Simulation summary

At the r²SCAN+rVV10 with dielectric-dependent hybrid r²SCAN band edges level, F-43m GaAs (110)/F-43m SiGe (110), fit 2 (remark: this method missed its lab check) shows a valence band lineup (film measured from the substrate) of -0.37 eV and a conduction band lineup (film measured from the substrate) of -0.04 eV. At the r²SCAN+rVV10 with HSE06 band edges level, I4/mmm KAgO (211)/P-1 CaGe2O5 (10-1) shows a valence band lineup (film measured from the substrate) of 1.50 eV and a conduction band lineup (film measured from the substrate) of -0.21 eV. According to r²SCAN+rVV10 with HSE06 band edges, P3_121 Se (10-10)/Pa-3 MgTe2 (100) has a valence band lineup (film measured from the substrate) of -0.03 eV and a conduction band lineup (film measured from the substrate) of -0.19 eV. According to r²SCAN+rVV10 with HSE06 band edges, I41/a BaWO4(001) on F-43m SiGe(110) has a valence band lineup (film measured from the substrate) of -4.82 eV and a conduction band lineup (film measured from the substrate) of 0.39 eV. At the r²SCAN+rVV10 with HSE06 band edges level, Cmcm Ta3N5 (110)/Cmc2_1 Bi2GeO5 (100) shows a valence band lineup (film measured from the substrate) of 1.55 eV. At the r²SCAN+rVV10 with HSE06 band edges level, Pnma BaCO3 (001)/I-42d CuAlSe2 (101) shows a valence band lineup (film measured from the substrate) of -1.58 eV and a conduction band lineup (film measured from the substrate) of 2.38 eV. At the r²SCAN+rVV10 with HSE06 band edges level, R-3m AgScO2 (01-12)/Fm-3m CaTe (100) shows a valence band lineup (film measured from the substrate) of -1.60 eV and a conduction band lineup (film measured from the substrate) of -0.101 eV. According to r²SCAN+rVV10 with HSE06 band edges, Pm-3m TlBr (110)/P6_3/mmc WSe2 (0001) has a valence band lineup (film measured from the substrate) of -0.611 eV and a conduction band lineup (film measured from the substrate) of -0.176 eV. According to r²SCAN+rVV10 with HSE06 band edges, Fm-3m NaBr (110)/Pnma SrZnO2 (001) has a valence band lineup (film measured from the substrate) of -0.566 eV and a conduction band lineup (film measured from the substrate) of 0.916 eV. According to r²SCAN+rVV10 with HSE06 band edges, Pnma SrSnO3(010) on I4/m Ba2CaWO6(001) has a valence band lineup (film measured from the substrate) of -0.05 eV and a conduction band lineup (film measured from the substrate) of -0.72 eV. At the r²SCAN+rVV10 with HSE06 band edges level, Fm-3m MgSe (100)/Fm-3m SrO (100) shows a valence band lineup (film measured from the substrate) of 0.465 eV and a conduction band lineup (film measured from the substrate) of -1.77 eV. According to r²SCAN+rVV10 with HSE06 band edges, Cmcm Gd3NbO7 (100)/F-43m AlSb (110) (remark: 4f levels left out) has a valence band lineup (film measured from the substrate) of -3.46 eV and a conduction band lineup (film measured from the substrate) of -0.75 eV. At the r²SCAN+rVV10 with HSE06 band edges level, Fm-3m CaO(100) on F-43m BeSe(100) shows a valence band lineup (film measured from the substrate) of -1.97 eV and a conduction band lineup (film measured from the substrate) of 0.00838 eV. At the r²SCAN+rVV10 with HSE06 band edges level, R-3m Sr2NI (11-20)/Pm-3m SrTiO3 (100) shows a valence band lineup (film measured from the substrate) of 2.18 eV and a conduction band lineup (film measured from the substrate) of 1.65 eV. According to r²SCAN+rVV10 with HSE06 band edges, P6_3/mmc InGaO3 (11-20)/Imma Zn2SnO4 (001) [spinel (100)] has a valence band lineup (film measured from the substrate) of -0.830 eV and a conduction band lineup (film measured from the substrate) of -0.348 eV. According to r²SCAN+rVV10 with HSE06 band edges, P-3m1 SnS2 (0001)/P-3m1 CaO2H2 (0001) has a valence band lineup (film measured from the substrate) of -0.977 eV and a conduction band lineup (film measured from the substrate) of -4.84 eV.